SnB2O3F2 (P31m)
functional: DFT (r2SCAN)
remark: signs depend on the cell's orientation
electronic contribution to the electro-optic coefficient r33: -0.40 pm/V
electronic contribution to the electro-optic coefficient r51: 0.10 pm/V
electronic contribution to the electro-optic coefficient r13: 0.10 pm/V
electronic contribution to the electro-optic coefficient r11: -0.61 pm/V

monoclinic La<sub>6</sub>GeSb<sub>2</sub>Se<sub>3</sub> (C2/m, No. 12)
functional: r2SCAN+rVV10
DOS-weighted average of E − E<sub>F</sub> over occupied Se 4p states: -4.11 eV